With DFT (PBEsol), we obtain for VCoFe6Pt2Ni6 [#8] (remark: doubtful) a cell volume (Z = 2) of 366.2 Å³.

Calculations on Ge5S4Se [#71] with DFT (PBE) yield a cell volume of 412.0 Å³ and a number of formula units Z of 2.

Calculations on calcium magnesium nitride (CaMg2N2) [#164] with r2SCAN meta-GGA yield a cell volume of 65.35 Å³ and a number of formula units Z of 1.

Calculations on Hg4BeSe2Te3 [#160] with MACE-MPA-0 (machine-learned potential) yield a cell volume (hexagonal axes) of 951.8 Å³, a number of formula units Z of 3 and a volume per atom of 31.73 Å³.

Calculations on ScSeCl [#216] with DFT (PBEsol) yield a cell volume (Z = 4) of 263.4 Å³.

Calculations on C18H4Cl4As4S4 [#2] with r2SCAN+D3(BJ) yield a cell volume (34 atoms) of 541.2 Å³.

With r2SCAN meta-GGA, we obtain for Hf2AlN3 [#71] a cell volume of 127.8 Å³, a number of formula units Z of 2 and a volume per atom of 10.65 Å³.

Calculations on CaNiSn [P4/nmm] with DFT-LDA yield a cell volume of 126.1 Å³, a number of formula units Z of 2 and a volume per atom of 21.01 Å³.

With r2SCAN meta-GGA, we obtain for ZrRh4Ir [#216] a cell volume of 368.9 Å³, a number of atoms in the cell of 24 and a volume per atom of 15.37 Å³.

Calculations on Ti2TaNbRu4 [Pmmm] with DFT (PBE) yield a cell volume of 122.2 Å³ and a number of atoms in the cell of 8.

With r2SCAN meta-GGA, we obtain for Ta5C4H [#87] a cell volume (Z = 2) of 218.4 Å³ and a volume per atom of 10.92 Å³.

Calculations on PtAu [#166] with DFT (PBEsol) yield a cell volume (hexagonal axes) of 95.60 Å³ and a number of formula units Z of 3.